Formula; Symmetry; Theory; Result
Li2PdPtH6; R-3; r²SCAN; "average Bader volume per Li atom 3.9 Å^3; average Bader volume per Pd atom 20.3 Å^3; average Bader volume per Pt atom 22.7 Å^3; average Bader volume per H atom 5.8 Å^3"
orthorhombic Na2H2P2O7; Fddd; r²SCAN; "average Bader volume per Na atom 8.8 Å^3; average Bader volume per H atom 1.1 Å^3; average Bader volume per P atom 2.9 Å^3; average Bader volume per O atom 16.7 Å^3"
Pb3TeSe2; C2/c; r²SCAN+rVV10; "average Bader volume per Pb atom 26.4 Å^3; average Bader volume per Te atom 39.0 Å^3; average Bader volume per Se atom 32.9 Å^3"
orthorhombic Mo-Ru-Al compound Mo2RuAl; Immm; r²SCAN; "average Bader volume per Mo atom 15.6 Å^3; average Bader volume per Ru atom 20.3 Å^3; average Bader volume per Al atom 6.6 Å^3"
CePdI6; P-31m; r²SCAN+rVV10; "average Bader volume per Ce atom 20.1 Å^3; average Bader volume per Pd atom 17.9 Å^3; average Bader volume per I atom 45.7 Å^3"
monoclinic Sc-Mg-Ag compound Sc4Mg3Ag2; C2/m; r²SCAN; "average Bader volume per Sc atom 19.4 Å^3; average Bader volume per Mg atom 13.9 Å^3; average Bader volume per Ag atom 35.3 Å^3"
cubic In4GeSe4; Pa-3; r²SCAN+rVV10; "average Bader volume per In atom 21.9 Å^3; average Bader volume per Ge atom 28.0 Å^3; average Bader volume per Se atom 33.1 Å^3"
orthorhombic W-Al compound WAl2; Cmcm; r²SCAN; "average Bader volume per W atom 29.5 Å^3; average Bader volume per Al atom 7.8 Å^3"